First-principles data

r²SCAN run on monoclinic ScPd6Zn3 [#11] finished: volume of the unit cell = 295.8 Å³, number of atoms in the cell = 20
GGA-PBEsol run on SnSi7 [R3m] finished: unit cell volume (hexagonal axes, 24 atoms) = 518.8 Å³
PET-OMat-S (machine-learned potential) run on orthorhombic PbCdSn2Se4 [#47] finished: unit cell volume = 218.8 Å³, number of atoms in the cell = 8, volume per atom = 27.34 Å³
r²SCAN run on orthorhombic Ni2MnIrO8 [#65] finished: unit-cell volume (24 atoms) = 227.3 Å³
GGA-PBEsol run on tetragonal TaAgZnIn [#99] finished: unit cell volume (4 atoms) = 68.18 Å³
r²SCAN+rVV10 run on Na2ScInS4 [R-3m] finished: unit cell volume (hexagonal axes) = 485.8 Å³, number of atoms in the cell = 24
r²SCAN+U run on monoclinic LiCo2F6 [#15] finished: unit cell volume (Z = 4) = 375.5 Å³
SevenNet-l3i5 (machine-learned potential) run on Ca2AsF [Pmmn] finished: unit-cell volume (8 atoms) = 184.3 Å³, volume per atom = 23.03 Å³
r²SCAN run on monoclinic KInPo [#11] finished: volume of the conventional unit cell (6 atoms) = 235.5 Å³
PET-OMAD-S (machine-learned potential) run on tetragonal Ir2PbB2 [#139] finished: cell volume V (Z = 2) = 136.4 Å³
GGA-PBEsol run on zincblende mercury(II) selenide finished: cell volume = 231.5 Å³, number of atoms in the cell = 8, volume per atom = 28.94 Å³
GGA-PBEsol run on rhombohedral KAlSbH [#160] finished: conventional cell volume (hexagonal axes) = 307.4 Å³, number of formula units Z = 3
r²SCAN+SOC run on tetragonal LaRu2As2 [#139] finished: unit cell volume = 190.9 Å³, number of formula units Z = 2
r²SCAN+rVV10 run on Ba4IrO6 [R-3c] finished: unit cell volume (hexagonal axes) = 1132 Å³, number of atoms in the cell = 66
r²SCAN run on monoclinic Y2PtSi [#11] finished: unit cell volume (Z = 2) = 180.1 Å³, volume per atom = 22.52 Å³
r²SCAN run on tetragonal Cu15Sb4BTe20 [#82] finished: unit-cell volume (Z = 2) = 2157 Å³
r²SCAN+rVV10 run on rhombohedral MgPt3 [#166] finished: unit cell volume (hexagonal axes, 36 atoms) = 617.0 Å³
GGA-PBEsol run on monoclinic SrAl2TiO6 [#15] finished: cell volume V = 527.2 Å³, number of atoms in the cell = 40
r²SCAN+D3(BJ)-ATM+SOC run on orthorhombic Cd3Mg2Se4Te [#44] finished: unit-cell volume = 570.7 Å³, number of formula units Z = 2
r²SCAN run on tetragonal Mg2Nb3W5 [#129] finished: unit cell volume = 1422 Å³, number of formula units Z = 8
PET-OMat-S (machine-learned potential) run on Au2CdSnS4 [Pmn21] finished: unit cell volume = 423.2 Å³, number of atoms in the cell = 16, volume per atom = 26.45 Å³
r²SCAN+rVV10 run on orthorhombic Cs2SiI4 [#42] finished: unit-cell volume (Z = 4) = 1268 Å³
PET-MAD-S 1.6 (machine-learned potential) run on cubic perovskite AgMgF3 [Pm-3m] finished: unit cell volume = 59.57 Å³, number of formula units Z = 1
r²SCAN run on MgZnTe2 [Pmn21] finished: unit-cell volume = 247.8 Å³, number of formula units Z = 2
r²SCAN+rVV10 run on 3R graphite (carbon) finished: unit cell volume (hexagonal axes, 6 atoms) = 52.44 Å³
GGA-PBE run on B1 magnesium selenide finished: volume of the conventional unit cell = 166.8 Å³, number of atoms in the cell = 8, volume per atom = 20.84 Å³
PET-OMat-S (machine-learned potential) run on orthorhombic Mg2MnSe3 [#44] finished: unit-cell volume = 317.5 Å³, number of atoms in the cell = 12
GGA-PBE run on HfZrGeO6 [P3m1] finished: volume of the unit cell = 94.77 Å³, number of atoms in the cell = 9
r²SCAN+rVV10 run on monoclinic KTlPb2S3 [#5] finished: unit-cell volume (Z = 4) = 772.0 Å³, volume per atom = 27.57 Å³
GGA-PBEsol run on In2GaYN4 [Pm] finished: unit cell volume (Z = 1) = 118.6 Å³
r²SCAN run on orthorhombic BaIr2B2 [#70] finished: unit cell volume (Z = 8) = 644.0 Å³
LDA run on rhombohedral RbLuTe2 [#166] finished: volume of the conventional unit cell (hexagonal axes) = 398.6 Å³, number of formula units Z = 3